DFT results

DFT (LDA) gives rhombohedral GeSb<sub>2</sub>S<sub>4</sub> (R3m, No. 160) a conventional cell volume (hexagonal axes, 21 atoms) of 453.2 Å³ and a volume per atom of 21.58 Å³. DFT (PBE) gives Sr2ZrHfO6 (Pmm2) a conventional cell volume of 144.8 Å³ and a number of formula units Z of 1. SevenNet-0+D3(BJ) (machine-learned potential) predicts that monoclinic Zn<sub>2</sub>SnGeO<sub>6</sub> (C2/m, No. 12) has a conventional cell volume of 231.1 Å³, a number of formula units Z of 2 and a volume per atom of 11.56 Å³. DFT (r2SCAN) gives tetragonal LaSc<sub>2</sub>Au<sub>3</sub> (P4/mmm, No. 123) a conventional cell volume (6 atoms) of 128.8 Å³ and a volume per atom of 21.47 Å³. DFT (PBEsol) gives orthorhombic MgCd<sub>2</sub>SSe<sub>2</sub> (Immm, No. 71) a conventional cell volume of 250.6 Å³, a number of atoms in the cell of 12 and a volume per atom of 20.88 Å³. CHGNet 0.3.0 (machine-learned potential) gives Ca3Hg2 (P4/mbm) a conventional cell volume (Z = 2) of 308.8 Å³. r2SCAN+rVV10 gives hexagonal RbAlSiO<sub>4</sub> (P6<sub>3</sub>, No. 173) a conventional cell volume (Z = 2) of 208.6 Å³. DFT (PBEsol) predicts that Hf3TiPd2 (P4mm) has a conventional cell volume of 108.1 Å³ and a number of atoms in the cell of 6.